Simulation summary

crystal & symmetry & method & remark & result \\
\hline
trigonal ordered Cs1.5Na0.5CrO4 & P-3m1 & r2SCAN meta-GGA & - & unit-cell volume 267.4 Å³; number of atoms in the cell 14 \\
Cd2Zn4S5Te & P3 & PET-OMat-S (machine-learned potential) & - & unit-cell volume (12 atoms) 281.6 Å³ \\
orthorhombic intermetallic Ir3PtAl4 & Pmmm & PET-OMat-S (machine-learned potential) & - & unit-cell volume 111.9 Å³; number of formula units Z 1 \\
Cd2HgSTe2 & Cm & GGA-PBEsol & - & unit-cell volume (Z = 2) 370.0 Å³ \\
trigonal KPdS6Br & P312 & optB88-vdW & doubtful: it relaxed to a cell whose proportions differ from the given one's by over 8% & unit-cell volume (Z = 1) 243.7 Å³; volume per atom 27.08 Å³ \\
trigonal BiPTe2 & P3m1 & PBE+D3(BJ) & - & unit-cell volume (12 atoms) 334.7 Å³ \\
monoclinic cesium tin sulfide Cs2SnS3 & C2/m & r2SCANh & - & unit-cell volume 890.6 Å³; number of formula units Z 4 \\
orthorhombic Cu2SiP2 & Pmmm & MACE-MPA-0 (machine-learned potential) & doubtful: it relaxed to a cell whose proportions differ from the given one's by over 8% & unit-cell volume (5 atoms) 76.09 Å³ \\